{"formula": "Zn3SSe2", "sg": "#156", "xc": "PBE", "unit cell volume (6 atoms) [Å³]": 134.6}
{"formula": "C11H17NO3", "sg": "P1", "xc": "HSE06+D3", "unit cell volume (Z = 1) [Å³]": 271.7}
{"formula": "RbKAgSb", "sg": "Ama2", "xc": "rev-vdW-DF2", "unit cell volume (16 atoms) [Å³]": 567.9}
{"formula": "ordered Hg0.5Cd0.5S0.5Te0.5", "sg": "#160", "xc": "PBE", "unit cell volume (hexagonal axes) [Å³]": 373.7, "number of atoms in the cell": 12, "volume per atom [Å³]": 31.14}
{"formula": "ordered Mg0.25Cd0.75Se", "sg": "#215", "xc": "WC", "unit cell volume [Å³]": 223.7, "number of atoms in the cell": 8}
{"formula": "UNaO3", "sg": "#221", "xc": "PBEsol", "unit cell volume [Å³]": 77.01, "number of atoms in the cell": 5}
{"formula": "NiFe2Mn", "sg": "#99", "xc": "PBE", "unit cell volume (4 atoms) [Å³]": 43.27}
{"formula": "InGaAl2Sb4", "sg": "Cm", "xc": "PET-OMat-S (machine-learned potential)", "unit cell volume (16 atoms) [Å³]": 506.8, "volume per atom [Å³]": 31.68}
{"formula": "GaNi3Mg2", "sg": "#166", "xc": "PBEsol", "unit cell volume (hexagonal axes, 18 atoms) [Å³]": 242.0}
{"formula": "SnSiO4", "sg": "#88", "xc": "MACE-MPA-0+D3(BJ) (machine-learned potential)", "unit cell volume [Å³]": 237.7, "number of formula units Z": 4}
{"formula": "VAlInF6", "sg": "#149", "xc": "r2SCAN+U", "unit cell volume [Å³]": 142.0, "number of atoms in the cell": 9, "volume per atom [Å³]": 15.78}
{"formula": "Ta2WS2Se2Te2", "sg": "#156", "xc": "rVV10", "unit cell volume [Å³]": 421.3, "number of formula units Z": 2, "volume per atom [Å³]": 23.41}